{"compound": "Na₅ReO₆", "space_group": "No. 12", "method": "r2SCAN + SOC", "spin splitting ΔE_VB [meV]": 0.00, "k-linear spin-splitting coefficient of the valence band [eV Å]": 0.00, "conduction band spin-splitting energy [meV]": 0.00, "spin-splitting parameter α of the conduction band [eV Å]": 0.00}
{"compound": "C₁₉H₁₇NO₂", "space_group": "No. 2", "method": "r2SCAN + SOC", "spin splitting ΔE_VB [meV]": 0.00, "k-linear spin-splitting coefficient of the valence band [eV Å]": 0.00, "conduction band spin-splitting energy [meV]": 0.00, "spin-splitting parameter α of the conduction band [eV Å]": 0.00}
{"compound": "Rb₂PaOCl₅", "space_group": "No. 107", "method": "r2SCAN + SOC", "spin splitting ΔE_VB [meV]": 85, "conduction band spin-splitting energy [meV]": 9}
{"compound": "Cs₂KInH₆", "space_group": "No. 225", "method": "r2SCAN + SOC", "spin splitting ΔE_VB [meV]": 0.00, "k-linear spin-splitting coefficient of the valence band [eV Å]": 0.00, "conduction band spin-splitting energy [meV]": 0.00, "spin-splitting parameter α of the conduction band [eV Å]": 0.00}
{"compound": "Tl2(IO3)3", "space_group": "P-1", "method": "r2SCAN + SOC", "spin splitting ΔE_VB [meV]": 0.00, "k-linear spin-splitting coefficient of the valence band [eV Å]": 0.00, "conduction band spin-splitting energy [meV]": 0.00, "spin-splitting parameter α of the conduction band [eV Å]": 0.00}
{"compound": "RbB3O5", "space_group": "C2/c", "method": "r2SCAN + SOC", "spin splitting ΔE_VB [meV]": 0.00, "k-linear spin-splitting coefficient of the valence band [eV Å]": 0.00, "conduction band spin-splitting energy [meV]": 0.00, "spin-splitting parameter α of the conduction band [eV Å]": 0.00}
{"compound": "Cu₂ZnZrS₄", "space_group": "No. 121", "method": "r2SCAN + SOC", "spin splitting ΔE_VB [meV]": 0.00, "conduction band spin-splitting energy [meV]": 0.00}
{"compound": "LaCoSeO₆", "space_group": "No. 149", "method": "r2SCAN + SOC", "spin splitting ΔE_VB [meV]": 56, "conduction band spin-splitting energy [meV]": 25}